Calculated properties

When tetragonal HfPtPdAg in I-4m2 is calculated with HSE06 hybrid DFT, the elastic Debye temperature is 297.9 K.

When tetragonal Ta6MoOs in I4/mmm is calculated with r2SCAN meta-GGA, the formation energy is -0.26 eV per atom.

When LaMg on amorphous Al2O3 is calculated with r2SCAN meta-GGA (remark: a learned potential made the glass), the work function of the parted electrode is 2.83 eV.

When tetragonal BaNiSe2 in P4/nmm is calculated with r2SCAN meta-GGA, the Curie Weiss temperature is -276 K.

We ran DD-RSH-CAM on a Cu_Al center in tetragonal copper aluminum sulfide in P-4m2 and found that its transition level above valence band (-1/-2) is 2.44 eV and its transition level below conduction band (-1/-2) is 1.07 eV.

When monoclinic Zr3Pd7 in C2/m is calculated with r2SCAN meta-GGA, the interband ε2 (0.5 eV) is 39, the interband ε2 (0.75 eV) is 29, the interband ε2 (1 eV) is 30, the interband ε2 (1.25 eV) is 27, the interband ε2 (1.5 eV) is 21 and the interband ε2 (2 eV) is 22.

We ran r²SCAN with HSE06 band edges on a Ti_Mg center in monoclinic MgTi2O2(PO4)2 in P2_1/c (remark: further charges may be stable) and found that its emission width at 300 K (hole capture at charge +1) is 0.70 eV.

We ran r²SCAN+rVV10 on BaAl4Se7 in Pmn21 and found that its electron density of states mass is 0.63 m_e, its effective density of conduction states at 300 K is 1.2e+19 per cm³, its distance to the next conduction band is 0.41 eV, its hole mass is 1.6 m_e, its hole density of states mass is 3.0 m_e and its effective density of valence states at 300 K is 1.3e+20 per cm³.

When In substituting for Pb (site 1 of 8) in Pb8S3Se3Te2 in Pm (1 in 16) is calculated with r2SCAN meta-GGA, the lattice constant a is 7.535 Å, the lattice constant b is 4.374 Å, the lattice constant c is 14.52 Å, the mean distance from the doped site to its 6 nearest neighbours is 2.996 Å and the change in volume per atom is -0.542 %.

We ran HSE06 hybrid DFT on monoclinic Na4Ca2TiP4 in Cc and found that its calculated band gap is 2.02 eV.

When tetragonal ordered Si0.125Ge0.875 in P-4m2 (-2% uniaxial deformation along [110]) is calculated with Tersoff (force field), the lowest optical phonon at the zone centre (negative if imaginary) is 99.85 cm⁻¹.

When monoclinic Pd3Pt3AlIn in C2/m is calculated with r2SCAN meta-GGA, the mean distance from Pd to its 12 nearest neighbours is 2.790 Å and the mean distance from Pt to its 12 nearest neighbours is 2.790 Å.

We ran r2SCAN meta-GGA on orthorhombic TiCrGe in Pnma and found that its density is 6.29 g/cm³, its cohesive energy is 4.46 eV/atom and its states at Fermi level is 0.526 per eV per atom.

We ran r2SCAN meta-GGA on orthorhombic Sr2TiO3 in Immm and found that its formation energy is -2.93 eV per atom.

We ran r2SCAN meta-GGA on orthorhombic YGe2 in Cmcm and found that its field gradient Vzz (Y) is -1.95 ×10²¹ V/m² and its field gradient's asymmetry (Y) is 0.47.

We ran r2SCAN meta-GGA on orthorhombic La2Pd5Au5 in Pmmm and found that its absorption of a small sphere in water (400 to 700 nm) is 18 μm²/μm³ and its absorption of a small sphere in water (700 to 1350 nm) is 4.5 μm²/μm³.

When tetragonal Nb4O5 in P4_2/nmc is calculated with DFT (PBEsol), the magnetic moment is 0.00 μB per atom.

We ran r2SCAN meta-GGA on orthorhombic indium niobate in Pnc2 and found that its static dielectric constant is 19.2.

When monoclinic hafnium tungstate in C2/c is calculated with r²SCAN+rVV10, the formation energy is -2.72 eV per atom.

When trigonal HfPd2O6 in P-31m is calculated with MS2, the volume is 11.1 Å³ per atom.

We ran r2SCAN meta-GGA on rhombohedral sodium hexanitroiridate(III) in R-3m and found that its static dielectric constant is 5.1.

We ran r²SCAN+rVV10 on orthorhombic RbCuPaTe3 in Cmcm and found that its hole mass (along a) is 46 m_e.

When CsTlAg2I4 in I222 is calculated with r²SCAN shifted to the HSE06 gap + SOC, the onset of direct absorption at 1 per μm is 3.25 eV, the calculated onset above band gap is 0.17 eV, the onset of direct absorption at 10 per μm is 3.50 eV, the direct absorption at 589 nm is 0.00 per μm and the efficiency of an ideal solar cell 0.5 μm thick by direct absorption is 2.8 %.

When cubic NbCoRuSn in F-43m is calculated with r2SCAN meta-GGA, the nearest neighbours (Co–Sn) is 2.72 Å, the nearest neighbours (Nb–Co) is 2.72 Å and the nearest neighbours (Nb–Ru) is 2.72 Å.

When ThFeAsN in P4/nmm (at 600 K) is calculated with r2SCAN meta-GGA, the lattice thermal conductivity within one 100 nm grain (a) is 6.8 W/(m K), the lattice thermal conductivity within one 100 nm grain (b) is 6.8 W/(m K) and the lattice thermal conductivity within one 100 nm grain (c) is 0.96 W/(m K).

When monoclinic Ti3NiPd3As4 in Pm is calculated with r2SCAN meta-GGA, the volume is 16.1 Å³ per atom.

When orthorhombic Ti2Rh3Ge in Cmmm is calculated with r2SCAN meta-GGA, the states at the Fermi level is 0.84 per eV per atom.

When tetragonal Sc2Mg in I4/mmm is calculated with r2SCAN meta-GGA, the unscreened plasma energy of free electrons is 3.33 eV, the least unscreened plasma energy over polarisations is 2.64 eV, the lowest plasmon is 12.37 eV, the plasmonic quality −ε1/ε2 at 633 nm is 0.11, the sunlight absorbed by an opaque piece is 41 % and the daylight through a 10 nm film is 26 %.

We ran r²SCAN+rVV10 on cubic SrTl(110) grown on orthorhombic Al2TiO5(010) and found that its shortest distance across is 2.52 Å and its interface dipole is -1.48 eV.

When Immm RbO(001) on P63/mmc AgAlO2(10-10) is calculated with r²SCAN+rVV10, the work of separation is 0.401 J/m², the shortest distance across is 3.01 Å and the interface dipole is -2.51 eV.

We ran r2SCAN meta-GGA on orthorhombic Ta5Fe6Al in Immm and found that its states at Fermi level with spin-orbit coupling is 0.60 per eV per atom and its cohesive energy with spin-orbit coupling is 5.85 eV/atom.

When TiCoPdAl in F-43m is calculated with r2SCAN meta-GGA, the electrons per atom (filled shells, Al 3p) is 2.6 and the band centre from the Fermi level (filled shells, Al 3p) is -3.44 eV.